Formula & Symmetry & Theory & Result \\
\hline
intermetallic NbVPd₆ & #123 & r2SCAN & hull distance 9 meV atom⁻¹; cohesive energy (E_coh) 4.82 eV/atom; electronic density of states at the Fermi level N(EF) 0.36 per eV per atom; bare Sommerfeld coefficient 6.80 mJ/(mol K²); volumetric mass density 10.77 g/cm^3 \\
tantalum vanadium selenide (Ta₂VSe₆) & #12 & r2SCAN+rVV10 & hull distance 0.0 meV atom⁻¹; cohesive energy (E_coh) 5.14 eV/atom; electronic density of states at the Fermi level N(EF) 0.21 per eV per atom; bare Sommerfeld coefficient 4.50 mJ/(mol K²); volumetric mass density 7.14 g/cm^3; SOC-corrected formation energy -0.932 eV/atom \\
intermetallic Sc₆RuBi₂ & #189 & r2SCAN & hull distance 3 meV atom⁻¹; cohesive energy (E_coh) 4.50 eV/atom; electronic density of states at the Fermi level N(EF) 0.70 per eV per atom; bare Sommerfeld coefficient 14.85 mJ/(mol K²); volumetric mass density 6.28 g/cm^3; SOC-corrected formation energy -0.586 eV/atom \\
intermetallic ZrCu₂Zn₃ & #191 & r2SCAN & hull distance 2 meV atom⁻¹; cohesive energy (E_coh) 3.22 eV/atom; electronic density of states at the Fermi level N(EF) 0.31 per eV per atom; bare Sommerfeld coefficient 4.32 mJ/(mol K²); volumetric mass density 7.91 g/cm^3 \\
intermetallic Sr₇Pt₃ & #62 & r2SCAN & hull distance 0.0 meV atom⁻¹; cohesive energy (E_coh) 3.62 eV/atom; electronic density of states at the Fermi level N(EF) 0.48 per eV per atom; bare Sommerfeld coefficient 11.2 mJ/(mol K²); volumetric mass density 5.71 g/cm^3; SOC-corrected formation energy -0.626 eV/atom \\
intermetallic CaLa₈Rh₄ & #12 & r2SCAN & hull distance 26 meV atom⁻¹; cohesive energy (E_coh) 4.80 eV/atom; electronic density of states at the Fermi level N(EF) 0.81 per eV per atom; bare Sommerfeld coefficient 24.8 mJ/(mol K²); volumetric mass density 5.82 g/cm^3 \\
intermetallic Sr₅InAl₂ & #140 & r2SCAN & hull distance 23 meV atom⁻¹; cohesive energy (E_coh) 2.60 eV/atom; electronic density of states at the Fermi level N(EF) 0.60 per eV per atom; bare Sommerfeld coefficient 11.20 mJ/(mol K²); volumetric mass density 3.28 g/cm^3 \\
intermetallic Mg₃Ag₂Zn₃ & #47 & r2SCAN & hull distance 81 meV atom⁻¹; cohesive energy (E_coh) 2.01 eV/atom; electronic density of states at the Fermi level N(EF) 0.24 per eV per atom; bare Sommerfeld coefficient 4.56 mJ/(mol K²); volumetric mass density 5.97 g/cm^3 \\
CaFe2Al2C & P4/mmm & r2SCAN & hull distance 215 meV atom⁻¹; cohesive energy (E_coh) 4.43 eV/atom; electronic density of states at the Fermi level N(EF) 0.31 per eV per atom; bare Sommerfeld coefficient 4.38 mJ/(mol K²); volumetric mass density 4.15 g/cm^3 \\
intermetallic Mg₆NiCu & #38 & r2SCAN & hull distance 97 meV atom⁻¹; cohesive energy (E_coh) 2.34 eV/atom; electronic density of states at the Fermi level N(EF) 0.37 per eV per atom; bare Sommerfeld coefficient 6.96 mJ/(mol K²); volumetric mass density 3.08 g/cm^3 \\
W2MoNiB3 & Cmcm & r2SCAN & hull distance 8 meV atom⁻¹; cohesive energy (E_coh) 6.87 eV/atom; electronic density of states at the Fermi level N(EF) 0.29 per eV per atom; bare Sommerfeld coefficient 4.83 mJ/(mol K²); volumetric mass density 12.84 g/cm^3; SOC-corrected formation energy -0.455 eV/atom \\
intermetallic VCoNi₆ & #38 & r2SCAN & hull distance 52 meV atom⁻¹; cohesive energy (E_coh) 4.73 eV/atom; electronic density of states at the Fermi level N(EF) 0.88 per eV per atom; bare Sommerfeld coefficient 16.64 mJ/(mol K²); volumetric mass density 8.92 g/cm^3 \\
americium magnesium phosphide (AmMg₃P₃) & #194 & r2SCAN & hull distance 35 meV atom⁻¹; cohesive energy (E_coh) 3.46 eV/atom; electronic density of states at the Fermi level N(EF) 0.43 per eV per atom; bare Sommerfeld coefficient 7.14 mJ/(mol K²); volumetric mass density 4.30 g/cm^3; SOC-corrected formation energy -0.968 eV/atom \\
intermetallic Sc₄NbRu₅ & #123 & r2SCAN & hull distance 22 meV atom⁻¹; cohesive energy (E_coh) 5.99 eV/atom; electronic density of states at the Fermi level N(EF) 0.50 per eV per atom; bare Sommerfeld coefficient 11.8 mJ/(mol K²); volumetric mass density 7.98 g/cm^3 \\
La4Au3Sb8 & P-4m2 & r2SCAN+rVV10 & hull distance 26 meV atom⁻¹; cohesive energy (E_coh) 4.29 eV/atom; electronic density of states at the Fermi level N(EF) 0.30 per eV per atom; bare Sommerfeld coefficient 10.6 mJ/(mol K²); volumetric mass density 8.58 g/cm^3; SOC-corrected formation energy -0.914 eV/atom \\
titanium niobium indium carbide (TiNb₃In₂C₂) & #156 & r2SCAN & hull distance 0.0 meV atom⁻¹; cohesive energy (E_coh) 6.10 eV/atom; electronic density of states at the Fermi level N(EF) 0.32 per eV per atom; bare Sommerfeld coefficient 6.00 mJ/(mol K²); volumetric mass density 7.73 g/cm^3 \\